Calculated properties

We ran DFT (PBE) on CeIrPtB2 (space group Fdd2, No. 43) and found that its ΔH_f is -0.6 eV per atom. When Na2ZnH4 (space group I-4, No. 82) is calculated with r2SCAN meta-GGA, the ΔH_f is -0.2 eV per atom. We ran r2SCAN meta-GGA on Ti3CdH (space group Pm-3m, No. 221) and found that its ΔH_f is -0.2 eV per atom. We ran r2SCAN meta-GGA on ScMn2Co3 (space group R-3m) and found that its ΔH_f is 0.0 eV per atom. When Li2AuIn (space group F-43m, No. 216) is calculated with r2SCAN meta-GGA, the ΔH_f is -0.5 eV per atom. When AcNi2Sn2 (space group C2/m, No. 12) is calculated with r2SCAN meta-GGA, the ΔH_f is -0.5 eV per atom. We ran DFT (PBE) on ScCo2RuB2 (space group Cmmm, No. 65) and found that its ΔH_f is -0.5 eV per atom. We ran r2SCAN+U on Hg2WO4 (mercurous tungstate) (space group C2/c, No. 15) and found that its ΔH_f is -1.4 eV per atom. When Hg2WO4 (phase not stated) is measured, the formation enthalpy is -958 kJ/mol (298 K).